Compound & Symmetry & Theory & Result \\
\hline
Ag1 Al1 Cd2 S4 & I-42m & r2SCAN & energy above the convex hull 0.0 meV per atom; cohesive energy 3.41 eV/atom; ρ_calc 4.35 g/cc \\
F12 Ga3 K2 Tl1 & R-3m & r2SCAN & energy above the convex hull 30 meV per atom; cohesive energy 4.14 eV/atom; ρ_calc 4.33 g/cc; formation energy per atom including spin-orbit coupling -2.856 eV/atom \\
Ag3 Mg2 O12 P3 & C2/c & r2SCAN & energy above the convex hull 3 meV per atom; cohesive energy 4.83 eV/atom; ρ_calc 4.80 g/cc \\
YRhTeO6 & P-31c & r2SCAN & energy above the convex hull 0.0 meV per atom; cohesive energy 5.13 eV/atom; ρ_calc 6.11 g/cc; formation energy per atom including spin-orbit coupling -1.912 eV/atom \\
Br6 Rb2 Ru1 & Fm-3m & r2SCAN+rVV10 & energy above the convex hull 0.0 meV per atom; cohesive energy 3.08 eV/atom; ρ_calc 4.53 g/cc \\
Ni1 Pt1 Sb2 Sc2 & Pm & r2SCAN & energy above the convex hull 14 meV per atom; cohesive energy 5.05 eV/atom; ρ_calc 8.09 g/cc; formation energy per atom including spin-orbit coupling -1.123 eV/atom \\
C6H10Cl2N2O & P-1 & r2SCAN+rVV10 & energy above the convex hull 164 meV per atom; cohesive energy 4.42 eV/atom; ρ_calc 1.61 g/cc \\
Ca1 Mo1 N2 & P63/mmc & r2SCAN & energy above the convex hull 0.0 meV per atom; cohesive energy 5.41 eV/atom; ρ_calc 6.07 g/cc \\